Calculated properties

* Ni4N (Pm-3m), (111) surface, ending in 4 Ni over N: r²SCAN work function φ 4.97 eV
* Ta₇Co (Pm3̄), (001) biaxial strain, ε = +1.5%: PET-OMAD-S (machine-learned potential) average volume per atom 17.3 A^3/atom
* BeAl₂S₄ (I4̄), temperature: 300: Boltzmann equation in r2SCAN average lattice thermal conductivity at 300 K (r2SCAN) 23.86 W m⁻¹ K⁻¹, minimum principal component of κph(300 K) from the BTE at the r²SCAN level 22.45 W m⁻¹ K⁻¹, ratio of κL in the most conductive direction to that in the least conductive at 300 K (Boltzmann transport, r²SCAN) 1.19, r2SCAN average phonon linewidth-to-frequency ratio at 300 K 0.5 %, r2SCAN BTE coherent share of κ_lat at 300 K 0.27 %
* BaIr₂B₂ (I4/mmm): PBEsol + spin-orbit coupling plasma frequency ωp 3.2 eV, RMS Fermi speed 0.54 ×10⁶ m/s, logarithmic average phonon frequency ω_log 23 meV, ħω̄_2 37 meV, λ⟨(ħω)²⟩ 360 meV², phonon energy ħω where cumulative λ(ω) reaches λ/2 22 meV
* Hf3Pd2ZnAl3 (P-62m): r²SCAN 450 nm reflectance 59 %, 550 nm reflectance 54 %, 633 nm reflectance 62 %, 650 nm reflectance 62 %
* La₂Pd₂Au (P4/mbm): r²SCAN 450 nm reflectance 40 %, 550 nm reflectance 46 %, 633 nm reflectance 52 %, 650 nm reflectance 54 %
* Tl₂Ti₂O₇ (C2/m): r2SCAN shifted to the HSE06 gap index of refraction at 589 nm for light polarized 29° from the c-axis 2.16, refractive index along the b axis at 589 nm 2.18, principal refractive index at 589 nm (18° from a) 2.24
* molybdenum trioxide (100) on a Cu₂SiSe₃(010) substrate: r2SCAN+rVV10 with HSE06 band edges ΔEv (MoO₃ relative to Cu₂SiSe₃) -2.49 eV, ΔEc (MoO₃ relative to Cu₂SiSe₃) -0.70 eV
* U₂TlSe₆ (Immm), under biaxial strain of +3.6% in the (001) plane, other dimensions fixed: GGA-PBEsol (remark: doubtful: the k-mesh, or the interpolation on it, may be too coarse) magnetic moment per atom 0.39 μ_B/atom
* C₆H₈Cl₃NO (P2₁/c): r2SCAN+rVV10 average QTAIM atomic volume of C 10.0 Å3, average QTAIM atomic volume of H 3.8 Å3, average QTAIM atomic volume of O 20.3 Å3, average QTAIM atomic volume of N 13.8 Å3, average QTAIM atomic volume of Cl 32.1 Å3
* HfRu₂TiN₂ (Pm): SevenNet-l3i5 (machine-learned potential) bulk modulus B0 234 GPa
* LiTaF₆ (R3̄): r²SCAN elastic constant C15 0.2 GPa